Crystal & Symmetry & Theory & Result \\
\hline
TaNbC2 & P-6m2 & DFT-PBE & cell volume (4 atoms) 52.81 Å³ \\
La3Zn2Ge3 & Cmcm & DFT-r2SCAN & cell volume 758.4 Å³; number of atoms in the cell 32 \\